DFT results

* NbSe2 (R3m): r²SCAN+D3(BJ) ΔE$_{f}$ -0.98 eV per atom